monoclinic As2 Ba2 Fe1 O6 [C2/m], temp. 300 K
functional: r²SCAN+U
third-order force as a percentage of the second-order force for classical thermal displacements: 18
Γ_4ph as a percentage of Γ_total for heat-carrying phonons: 12
percentage contribution of tunneling to thermal conductivity: 15

orthorhombic sodium magnesium trifluoride [Pnma]
functional: RPBE
calculated direct band gap: 6.67 eV

Ba2GaSn2 [C2/m]
functional: DFT (r2SCAN)
interband ε2 at 3 eV: 16
interband ε2 at 5 eV: 5.3

CsHSO4 [P21/c]
functional: DFT (r2SCAN)
number of electrons in occupied 5p states per Cs atom: 6.0
centre of gravity of the occupied Cs 5p states with respect to the top of the valence band: -5.48 eV
number of electrons in occupied 1s states per H atom: 0.4
centre of gravity of the occupied H 1s states with respect to the top of the valence band: -8.16 eV
number of electrons in occupied 3p states per S atom: 1.3
centre of gravity of the occupied S 3p states with respect to the top of the valence band: -5.87 eV